Calculated properties

Crystal & Symmetry & Case & Functional & Remark & Result \\
\hline
BaLaCrTiO$_6$ & Pmma, #51 & - & r2SCAN+U & - & average QTAIM atomic volume of Ba 20.0 Å3; average QTAIM atomic volume of La 17.7 Å3; average QTAIM atomic volume of Cr 7.2 Å3; average QTAIM atomic volume of Ti 6.8 Å3; average QTAIM atomic volume of O 11.7 Å3 \\
NdRuAsO & P4/nmm & - & r2SCAN & - & average QTAIM atomic volume of Nd 17.6 Å3; average QTAIM atomic volume of Ru 18.1 Å3; average QTAIM atomic volume of As 21.2 Å3; average QTAIM atomic volume of O 13.3 Å3 \\
Y$_2$Co$_5$Si$_4$ (yttrium cobalt silicide) & Fmmm, #69 & - & r2SCAN & - & minimum Co–Si interatomic distance 2.20 angstrom; minimum Y–Si interatomic distance 3.00 angstrom \\
CsHg$_5$Br$_{11}$ (cesium mercury bromide) & C2/m, #12 & - & r2SCAN+rVV10 & - & computed E$_g$^dir (with SOC) 2.53 eV \\
wurtzite GaN & P63mc & Sn on Ga's site next to interstitial H & HSE06 & - & trap level E$_t$ − E$_v$ (0/+2) 2.10 eV; trap depth E$_c$ − E$_t$ (0/+2) 1.10 eV \\
Sr$_3$NiO$_4$ (strontium nickel oxide) & Pmn2$_1$, #31 & - & r2SCAN+U & - & theoretical density 5.22 g cm⁻³ \\
BaSr3Au2 & C2/m & - & r2SCAN & - & compression modulus 20 GPa \\
Rb3GaS3 & C2/m & - & r2SCAN+rVV10 & - & V/N 31 Å3/atom \\
a-N$_{57.14}$Si$_{42.86}$ & - & In$_{\mathrm{Si}}$ defect, mean value for the sites sampled & r2SCAN & the same calculation in HSE06 failed its lab check in oxides; a learned potential made the glass & trap level E$_t$ − E$_v$ (-1/0) 0.31 eV; trap level E$_t$ − E$_v$ (-2/-1) 2.66 eV; trap level E$_t$ − E$_v$ (-3/-2) 2.79 eV; trap level E$_t$ − E$_v$ (-3/-1) 2.73 eV \\
SnGe2Si5 & I-42m & - & PET-OMAD-S (machine-learned potential) & - & lowest optical phonon frequency at Γ (imaginary shown as negative) 86.31 cm-1 \\
BiCuNiSe3 & P212121 & - & r2SCAN & - & density of states effective mass for electrons 0.69 mₑ; electron effective density of states (Nc) at 300 K 1.4e+19 per cm³; energy difference between the first and second conduction bands 0.27 eV; effective mass of a hole (m*$_h$) 1.1 mₑ; density of states effective mass of holes 2.3 mₑ; N$_V$ (300 K) 8.8e+19 per cm³ \\
LaYCu$_2$As$_4$ (lanthanum yttrium copper arsenide) & P4mm, #99 & - & r2SCAN & - & interband imaginary permittivity ε″ at 3 eV 15; interband imaginary permittivity ε″ at 5 eV 8.1 \\